First-principles data

At the r2SCAN level, tetragonal Sr2Mg3AgSn4 in P-4m2, No. 115 shows a ρλ figure of merit along the worst transport axis of 128 ×10⁻¹⁶ Ω m². According to r2SCAN, tetragonal La2NiRh4Sn3 in P-4m2, No. 115 has a ρλ figure of merit along the worst transport axis of 43.1 ×10⁻¹⁶ Ω m² and a current spin polarization of 36 %. At the r2SCAN level, hexagonal YAgZn in P63/mmc, No. 194 shows a ρλ figure of merit along the worst transport axis of 10.9 ×10⁻¹⁶ Ω m². According to r2SCAN, hexagonal V4ZnC3 in P63/mmc, No. 194 has a ρλ figure of merit along the worst transport axis of 63.1 ×10⁻¹⁶ Ω m². At the r2SCAN level, orthorhombic HoPtGe2 in Immm, No. 71 shows a ρλ figure of merit along the worst transport axis of 45.5 ×10⁻¹⁶ Ω m². According to r2SCAN, tetragonal Sr2Ag4Zn3Sn in P-4m2, No. 115 has a ρλ figure of merit along the worst transport axis of 25.4 ×10⁻¹⁶ Ω m². At the r2SCAN level, tetragonal Mg4Pt5Cu in P4/mmm, No. 123 shows a ρλ figure of merit along the worst transport axis of 13.3 ×10⁻¹⁶ Ω m². At the r2SCAN level, MgPd3As in C2/m shows a ρλ figure of merit along the worst transport axis of 24.6 ×10⁻¹⁶ Ω m².